## hexagonal YGaO3 [P63cm]
DFT-r2SCAN results
largest longitudinal component of the piezoelectric stress tensor in any direction: 0.09 C/m2
highest longitudinal piezoelectric charge constant d: 0.5 pC/N
highest shear-mode piezoelectric charge coefficient: 0.6 pC/N
magnitude of the hydrostatic piezoelectric strain constant: 0.0 pC/N
maximum longitudinal piezoelectric voltage coefficient: 5.2 mV m/N
maximum k_t²: 0.0 %